We ran r²SCAN on N6 Ti4 Zr1 (space group No. 63) and found that its wavelength at the reflectance minimum is 690 nm and its dip reflectivity R_dip is 16 %.
We ran r²SCAN on Fe1 V3 (space group No. 123) and found that its wavelength at the reflectance minimum is 510 nm and its dip reflectivity R_dip is 53 %.
We ran r²SCAN on Al1 Ca2 Zn1 (space group No. 123) and found that its wavelength at the reflectance minimum is 610 nm and its dip reflectivity R_dip is 51 %.
We ran r²SCAN on Au1 Mg1 Pd1 Ti1 (space group No. 216) and found that its wavelength at the reflectance minimum is 530 nm and its dip reflectivity R_dip is 39 %.
When Li2 Sb1 (space group No. 190) is calculated with r²SCAN, the wavelength at the reflectance minimum is 400 nm and the dip reflectivity R_dip is 34 %.
We ran r²SCAN+rVV10 on kagome metal KV3Sb5 and found that its wavelength at the reflectance minimum is 480 nm and its dip reflectivity R_dip is 39 %.
When Y5InTe4 (space group I4/m) is calculated with r²SCAN+rVV10, the wavelength at the reflectance minimum is 400 nm and the dip reflectivity R_dip is 27 %.
We ran r²SCAN+rVV10 on In1 S1 Tl1 (space group No. 11) and found that its wavelength at the reflectance minimum is 470 nm and its dip reflectivity R_dip is 38 %.
When Fe1 O6 Sn1 Sr2 (space group No. 225) is calculated with r²SCAN+U, the wavelength at the reflectance minimum is 610 nm and the dip reflectivity R_dip is 5 %.
When CaNi2As2 (space group P4/nmm) is calculated with r²SCAN, the wavelength at the reflectance minimum is 450 nm and the dip reflectivity R_dip is 29 %.
We ran r²SCAN on Ag3 Mg1 Sr2 (space group No. 8) and found that its wavelength at the reflectance minimum is 720 nm and its dip reflectivity R_dip is 67 %.
When In1 Rh1 Ti1 Zn1 (space group No. 216) is calculated with r²SCAN, the wavelength at the reflectance minimum is 440 nm and the dip reflectivity R_dip is 42 %.
We ran r²SCAN on Na2 Ra1 Sn1 (space group No. 59) and found that its wavelength at the reflectance minimum is 470 nm and its dip reflectivity R_dip is 46 %.
When Hf1 N5 Y4 (space group No. 79) is calculated with r²SCAN, the wavelength at the reflectance minimum is 680 nm and the dip reflectivity R_dip is 2 %.
We ran r²SCAN on As1 Cu4 Sb3 Sr2 (space group No. 115) and found that its wavelength at the reflectance minimum is 620 nm and its dip reflectivity R_dip is 30 %.
We ran r²SCAN on Au1 Fe1 Ti2 (space group No. 123) and found that its wavelength at the reflectance minimum is 480 nm and its dip reflectivity R_dip is 47 %.
When Ag1 Ir1 La2 Pd1 (space group No. 129) is calculated with r²SCAN, the wavelength at the reflectance minimum is 420 nm and the dip reflectivity R_dip is 47 %.
When Ge1 Ru1 (space group No. 221) is calculated with r²SCAN, the wavelength at the reflectance minimum is 670 nm and the dip reflectivity R_dip is 44 %.
We ran r²SCAN on HfSbS (space group C2/m) and found that its wavelength at the reflectance minimum is 720 nm and its dip reflectivity R_dip is 42 %.
We ran r²SCAN on Sc1 Zn4 Zr3 (space group No. 123) and found that its wavelength at the reflectance minimum is 440 nm and its dip reflectivity R_dip is 49 %.